DFT results

## N3 Nb2 Ta1 in Amm2
PET-MAD-S 1.6 (machine-learned potential) results
cell volume: 130.5 Å³
number of formula units Z: 2
volume per atom: 10.88 Å³

## BaIrRhCu in R3m
r2SCAN results
volume of the conventional unit cell (hexagonal axes, Z = 3): 272.2 Å³

## Ba1 Hg1 Se4 Si1 in Ama2
r2SCAN+rVV10 results
cell volume (28 atoms): 818.4 Å³

## Ba6 O2 Rh1 in C2/m
r2SCAN+rVV10 results
unit-cell volume: 774.7 Å³
number of atoms in the cell: 18

## As1 Cd1 N1 Th1 in R-3m
r2SCAN results
unit cell volume (hexagonal axes, Z = 6): 503.4 Å³

## Fe2CoMn3Ni2 in R3m
r2SCAN results
remark: doubtful
volume of the conventional unit cell (hexagonal axes, 24 atoms): 300.5 Å³

## Al1 Cu1 Ir1 in Imma
PET-OMAD-S (machine-learned potential) results
volume of the conventional unit cell: 154.2 Å³
number of formula units Z: 4

## Mo2 S5 Se3 Sn2 in Cm
r2SCAN+D3(BJ) results
cell volume: 529.0 Å³
number of formula units Z: 2
volume per atom: 22.04 Å³

## Hf1 O4 Zr1 in Pmmn
PBE results
cell volume (12 atoms): 137.3 Å³

## B2 C2 Sr1 in I4/mcm
r2SCAN results
unit-cell volume (Z = 4): 237.0 Å³

## Cd2 Hg1 Mg1 Te4 in I-42m
r2SCANh results
unit cell volume (16 atoms): 557.6 Å³
volume per atom: 34.85 Å³

## Cu1 O4 Re1 in Fd-3m
r2SCAN+U+rVV10 results
cell volume V (48 atoms): 644.2 Å³

## Li2 Pb1 Zn1 in Fm-3m
r2SCAN results
volume of the unit cell: 284.0 Å³
number of formula units Z: 4

## Zn2WO4 in C2221
r2SCAN+U results
unit cell volume (Z = 8): 626.1 Å³

## Nb3 O8 Zr1 in I-42m
PBEsol results
volume of the conventional unit cell: 254.0 Å³
number of formula units Z: 2
volume per atom: 10.58 Å³

## Ba3 Cu2 O10 Pt1 Y2 in C2/m
r2SCAN+U results
cell volume (36 atoms): 518.0 Å³
volume per atom: 14.39 Å³

## S1 Se3 Sn1 Zn3 in P3m1
r2SCAN results
cell volume: 198.6 Å³
number of formula units Z: 1

## Ba2OTe in P4/nmm
MS-B86bl results
volume of the unit cell: 264.9 Å³
number of atoms in the cell: 8

## Se1 Te5 Zn6 in P1
r2SCAN results
cell volume: 330.1 Å³
number of atoms in the cell: 12
volume per atom: 27.51 Å³

## Nb2 Se7 Te1 W2 in Pm
PBE+D3(BJ) results
cell volume V: 251.4 Å³
number of formula units Z: 1

## Ga1 Ru3 Sc2 in Cmmm
OFR2 results
unit cell volume: 181.4 Å³
number of atoms in the cell: 12

## cuprite (Cu2O)
SOGGA results
volume of the conventional unit cell (6 atoms): 75.10 Å³

## As2 Mg2 Zn1 in P-4m2
PET-OMat-S (machine-learned potential) results
unit cell volume: 100.6 Å³
number of formula units Z: 1

## Ga1 Pd1 Sc1 in P-6m2
BLYP results
unit cell volume: 55.80 Å³
number of formula units Z: 1
volume per atom: 18.60 Å³

## As1 Ga1 In1 Sb1 in R3m
SevenNet-0 (machine-learned potential) results
conventional cell volume (hexagonal axes): 357.6 Å³
number of formula units Z: 3

## cubic BAs in F-43m
GFN1-xTB (tight binding) results
volume of the unit cell (8 atoms): 104.5 Å³

## Ca2 O3 Zn1 in P-3m1
r2SCAN results
unit cell volume: 73.51 Å³
number of formula units Z: 1
volume per atom: 12.25 Å³

## Sn1 Ta2 in I4/mmm
PET-OMat-S (machine-learned potential) results
volume of the conventional unit cell: 115.6 Å³
number of formula units Z: 2
volume per atom: 19.27 Å³

## Ni1 Pt2 W1 in I-4m2
HSE06 results
conventional cell volume (8 atoms): 111.9 Å³
volume per atom: 13.99 Å³

## SrZn2O3 in Cmc21
r2SCAN results
conventional cell volume (24 atoms): 339.6 Å³

## Al1 F5 Pb1 in Cmmm
r2SCAN+rVV10 results
conventional cell volume (Z = 2): 175.8 Å³

## In12Ga2Sn5 in C2/m
r2SCAN results
unit cell volume: 1017 Å³
number of atoms in the cell: 38
volume per atom: 26.76 Å³